Simulation summary

monoclinic HfO2 [P21/c], La on Hf's site next to Sr on Hf's site / HSE06 (remark: the host may rearrange around La_Hf–Sr_Hf(-1)) / transition level above valence band (-1/-3): 1.61 eV / transition level below conduction band (-1/-3): 4.08 eV
β-Al2Ca3N4, Li-for-Ca substitution (Li(Ca)), Wyck. 4e, frac. coords [0, 0.1, 0.25] / HSE06 / transition level above valence band (0/-1): 0.33 eV / transition level below conduction band (0/-1): 3.42 eV
diamond cubic Si [Fd-3m], interstitial Fe / r2SCAN / transition level above valence band (+1/0): 0.14 eV; vs lab value: Si (Fd-3m): defect level above the valence band = 0.4 eV (single crystal, for Fe, interstitial, donor)
Ge4Se3S [Pmn21], Se monovacancy (V(Se)), site multiplicity 4, Wyckoff letter b, coordinates 0.25, 0.27, 0.95 / DD-RSH-CAM (remark: further charges may be stable; By its imaginary polar vibration the perfect crystal would distort at 0 K, and these numbers are for the undistorted form) / transition level above valence band (+2/0): 0.37 eV / transition level below conduction band (+2/0): 0.65 eV
O66.67Hf16.67Si16.67 glass, In-for-Si substitution (In(Si)), mean of the individual site values / HSE06 (remark: this method failed its lab check; a learned potential made the glass) / transition level above valence band (-1/-3): 4.57 eV / transition level below conduction band (-1/-3): 1.37 eV
K2Zr(BO3)2 [R-3m], Zr vacancy / r²SCAN with HSE06 band edges / transition level above valence band (-3/-4): 2.93 eV / transition level below conduction band (-3/-4): 2.37 eV
B1 CaS, S monovacancy (V(S)) / r²SCAN with HSE06 band edges (remark: further charges may be stable) / transition level above valence band (+2/+1): 1.57 eV / transition level below conduction band (+2/+1): 1.84 eV / transition level above valence band (+1/0): 2.79 eV / transition level below conduction band (+1/0): 0.62 eV
M-type TaTbO4, Ti-for-Ta substitution (Ti(Ta)) / r²SCAN with HSE06 band edges (remark: further charges may be stable; 4f levels left out) / transition level above valence band (0/-1): 1.12 eV / transition level below conduction band (0/-1): 4.59 eV / transition level above valence band (-1/-2): 5.20 eV / transition level below conduction band (-1/-2): 0.51 eV
β-Ga2O3 [C2/m], Ti on Ga's site next to a vacancy of O / r2SCAN / transition level above valence band (+3/+1): 1.65 eV / transition level above valence band (+1/0): 2.77 eV
SiAs4Se8 [F-43m], interstitial H / r²SCAN+rVV10 with HSE06 band edges / transition level above valence band (+1/-1): 0.92 eV / transition level below conduction band (+1/-1): 0.11 eV
monoclinic Ga2S3 [Cc], interstitial Ga / HSE06 (remark: further charges may be stable) / transition level above valence band (+3/+1): 1.45 eV / transition level below conduction band (+3/+1): 1.50 eV / transition level above valence band (+1/-1): 2.40 eV / transition level below conduction band (+1/-1): 0.55 eV
O45.45Si36.36N18.18 glass, holes trapped by the film itself, mean of the individual site values / HSE06 (remark: this method failed its lab check in oxides; a learned potential made the glass; HSE06 spreads holes too much in silica) / transition level above valence band (+1/0): 0.21 eV / transition level below conduction band (+1/0): 5.24 eV
tetragonal scheelite VBiO4 [I41/a], interstitial vanadium / HSE06 / transition level above valence band (+5/+4): 1.17 eV / transition level below conduction band (+5/+4): 2.11 eV / transition level above valence band (+4/+3): 1.64 eV / transition level below conduction band (+4/+3): 1.65 eV / transition level above valence band (+3/+2): 1.91 eV / transition level below conduction band (+3/+2): 1.38 eV
GeS2 [P42/nmc], P-for-S substitution (P(S)) / r²SCAN+rVV10 with HSE06 band edges / transition level above valence band (+1/0): 1.06 eV / transition level below conduction band (+1/0): 1.20 eV / transition level above valence band (0/-1): 1.65 eV / transition level below conduction band (0/-1): 0.62 eV
ZnSr2N2 [I4/mmm], C-for-N substitution (C(N)) / r²SCAN with HSE06 band edges (remark: further charges may be stable) / transition level above valence band (0/-1): 1.11 eV / transition level below conduction band (0/-1): 0.57 eV
Hg3Cu6As4S12 [R3], Co-for-As substitution (Co(As)), site multiplicity 9, Wyckoff letter b, coordinates 0.17, 0.12, 0.99 / DD-RSH-CAM / transition level above valence band (0/-1): 0.41 eV / transition level below conduction band (0/-1): 1.10 eV